Simulation summary

Crystal; Symmetry; Case; Theory; Lowest zone-centre optic mode frequency (negative when imaginary) [1/cm]
Zr2As; I4/mmm, No. 139; -1% uniaxial strain along [001]; hybrid DFT (HSE06); 94.78